crystal; symmetry; method; remark; K/G; vl [km/s]; transverse sound velocity [km/s]; Debye velocity [km/s]; ΘD [K]; minimum phonon thermal conductivity [W m⁻¹ K⁻¹]
La2PdGe; P21/m; r2SCAN meta-GGA; metallic, and in good metals electrons carry most of the heat; 2.71; 3.70; 1.84; 2.06; 205; 0.46
NiCo5Se8; F-43m; r2SCAN meta-GGA; metallic, and in good metals electrons carry most of the heat; 2.08; 4.68; 2.53; 2.83; 325; 0.81
PdAu2F8; P21/c; r2SCAN meta-GGA; -; 1.93; 2.65; 1.47; 1.63; 200; 0.53
In2 Pd3 Pt4; No. 12; r2SCAN meta-GGA; metallic, and in good metals electrons carry most of the heat; 3.64; 4.19; 1.88; 2.12; 250; 0.70
Al1 Bi1 Hf2 Pd2; No. 122; r2SCAN meta-GGA; -; 2.16; 4.36; 2.33; 2.60; 282; 0.66
Ag1 Ca1 Cr1 F6; No. 163; r2SCAN+U; -; 3.27; 4.13; 1.93; 2.17; 265; 0.75
Hg2Ru2O7 pyrochlore; -; r2SCAN meta-GGA; -; 2.20; 5.74; 3.05; 3.41; 442; 1.2
Ba1 In2 Sr3; No. 26; r2SCAN meta-GGA; metallic, and in good metals electrons carry most of the heat; 1.92; 2.83; 1.57; 1.75; 151; 0.28
PbBi6PtI12; R-3; r2SCAN+rVV10; -; 1.92; 1.92; 1.06; 1.18; 103; 0.19
Ba1 Pd2 Zn9; No. 141; r2SCAN meta-GGA; metallic, and in good metals electrons carry most of the heat; 3.17; 3.89; 1.83; 2.06; 240; 0.64
As2 Co1 O7 Sr1; No. 14; r2SCAN+U; -; 1.81; 4.89; 2.76; 3.07; 380; 1.0
Al3 Co1; No. 12; r2SCAN meta-GGA; metallic, and in good metals electrons carry most of the heat; 1.43; 7.88; 4.74; 5.24; 644; 1.6
B4 Mn1 Y1; No. 55; r2SCAN meta-GGA; metallic, and in good metals electrons carry most of the heat; 0.99; 9.18; 6.02; 6.59; 920; 2.6
Au1 Mo1 Ta2; No. 123; r2SCAN meta-GGA; metallic, and in good metals electrons carry most of the heat; 3.08; 4.48; 2.13; 2.40; 277; 0.73
As1 Sn1 V6; No. 200; r2SCAN meta-GGA; metallic, and in good metals electrons carry most of the heat; 2.09; 6.47; 3.50; 3.90; 482; 1.3
B5 Eu1 F3 O7; No. 36; r2SCAN meta-GGA; -; 1.11; 4.86; 3.11; 3.42; 458; 1.2
Sm3TiSb5; P63/mcm; r2SCAN+rVV10; metallic, and in good metals electrons carry most of the heat; 1.91; 3.95; 2.19; 2.44; 246; 0.53
beryllium chromite; No. 62; r2SCAN+U; -; 1.74; 9.20; 5.25; 5.83; 832; 2.5
Cu3(CO3)2(OH)2; No. 14; r2SCAN meta-GGA; -; 2.12; 4.66; 2.51; 2.80; 385; 1.1
Ag1 F11 Ir2; No. 140; r2SCAN meta-GGA; -; 3.09; 2.91; 1.39; 1.56; 188; 0.52
Br2 Cl2 Fr2 Pb1; No. 139; r2SCAN+rVV10; -; 2.81; 2.34; 1.15; 1.29; 111; 0.22
Ba3SbO; Pm-3m; r2SCAN+rVV10; metallic, and in good metals electrons carry most of the heat; 1.79; 3.71; 2.10; 2.34; 221; 0.45
C2 Ni1 Sr1; No. 38; r2SCAN meta-GGA; -; 1.50; 6.35; 3.78; 4.18; 516; 1.3
Ir4 Ta3 Ti1; No. 123; r2SCAN meta-GGA; metallic, and in good metals electrons carry most of the heat; 2.55; 4.90; 2.49; 2.79; 332; 0.88